[mBEEF] Nb3Au2 (I4/mmm): unit-cell volume = 172.1 Å³, number of atoms in the cell = 10